Within r²SCAN+rVV10, Ba5Ga2Se8 (space group Cmce) is found to have a net magnetic moment of 0.00 μB/formula unit.